{"compound": "Sn2Ir2Zn", "space_group": "P-3m1", "system": "neutral Ir_Zn defect, simulation box of 30 atoms", "method": "HSE", "DOS within ~0.4 eV of EF [states/eV per atom]": 0.316}
{"compound": "VFe2Ir5", "space_group": "Fmm2", "method": "r²SCAN", "V-projected spin moment magnitude from a calculation with spin-orbit coupling [Bohr magnetons]": 0.50, "Fe-projected spin moment magnitude from a calculation with spin-orbit coupling [Bohr magnetons]": 3.05}
{"compound": "BaTeS3", "space_group": "Pnma", "system": "Co_Te defect", "method": "DD-RSH-CAM", "remark": "further charges may be stable", "(+/2+) charge transition level above the VBM [eV]": 0.46, "(+/2+) charge transition level below the CBM [eV]": 2.67, "(2−/+) charge transition level above the VBM [eV]": 1.33, "(2−/+) charge transition level below the CBM [eV]": 1.80}
{"compound": "Pd3CoAs2", "space_group": "P-62m", "method": "r²SCAN", "formation enthalpy [eV/atom]": -0.3}
{"compound": "SrF2(111) [Fm-3m]/Ag2BaSnS4(010) [I222] junction", "method": "r2SCAN+rVV10 with HSE06 band edges", "hole barrier from SrF2 into Ag2BaSnS4 [eV]": -4.71, "electron barrier from Ag2BaSnS4 into SrF2 [eV]": 3.04}
{"compound": "AlNdGe", "space_group": "I41md", "method": "revPBE", "formation enthalpy [eV/atom]": -0.7}
{"compound": "yttrium oxyfluoride (YOF)", "space_group": "Pnma", "system": "(101) facet, Y-terminated, with F beneath", "method": "r²SCAN", "height of occupied surface states above the valence-band maximum (VBM) [eV]": 0.13, "surface LUMO depth below the bulk conduction band minimum [eV]": 0.69, "mean of the two principal surface stresses (tension positive) [N/m]": 1.1}
{"compound": "Ga replacing Si at the interface between C49-TiSi2(010) and Si(001)", "system": "0.84×10¹⁴/cm²", "method": "r²SCAN", "remark": "a nearly equal site gives another shift; an idealized interface; this method failed its lab check", "change in the conduction-band Schottky barrier with dopant segregation (doped − undoped) [eV]": 0.08}
{"compound": "ScCo6Ge4Si2", "space_group": "P6/mmm", "method": "GGA-PBEsol", "minimum optical phonon frequency ω_min at the Γ point (imaginary modes negative) [1/cm]": -120.8}
{"compound": "UPm2O6", "space_group": "Immm", "method": "r2SCAN shifted to the HSE06 gap", "na(589 nm)": 2.38, "refractive index at 589 nm for light polarized along b": 2.35, "refractive index for 589 nm light polarised parallel to the c-axis": 2.39}
{"compound": "PdGeO4", "space_group": "C2/m", "system": "V_O defect, Wyckoff 4i, x = 0.11, y = 0, z = 0.38, at equilibrium with the decomposition phases", "method": "r2SCAN+rVV10 with HSE06 band edges", "remark": "further charges may be stable", "formation energy at the VBM for charge state +2 [eV]": -0.01, "formation energy at the VBM for charge state +1 [eV]": 0.58, "formation energy at the VBM for charge state 0 [eV]": 2.50}
{"compound": "HfYGe4", "space_group": "Amm2", "method": "r²SCAN", "reflectance at a wavelength of 450 nm [%]": 50, "reflectance at a wavelength of 550 nm [%]": 52, "reflectance at a wavelength of 633 nm [%]": 56, "reflectance at a wavelength of 650 nm [%]": 57}
{"compound": "Cs2Cu2P6O18·8H2O", "space_group": "P-1", "method": "HSE", "calculated band gap Eg [eV]": 4.6}
{"compound": "NaGdRe4O16·4H2O", "space_group": "P-4n2", "system": "Gd-155 Mossbauer data", "method": "r²SCAN", "isomer shift δ at the Gd site referred to a source embedded in SmPd3 [mm/s]": 0.60, "Gd Mössbauer quadrupole coupling constant e²qQ [mm/s]": -4.26, "electric field gradient Vzz at Gd [×10²¹ V/m²]": -9.67, "electric field gradient asymmetry η at the gadolinium nucleus": 0.63}
{"compound": "Pb3Zn3V2TeO14", "space_group": "P321", "measured": "density = 6.343 g/cm³ (trigonal, X-ray density, X-ray diffraction)", "method": "r²SCAN", "crystal density [g/cc]": 6.30, "energy relative to competing phases [meV/atom]": -18, "energy of cohesion [eV/atom]": 4.62}
{"compound": "ZnSb2", "space_group": "I4122", "system": "in the unit cell of CdSb2", "method": "GGA-PBEsol", "minimum optical phonon frequency ω_min at the Γ point (imaginary modes negative) [1/cm]": 44.45}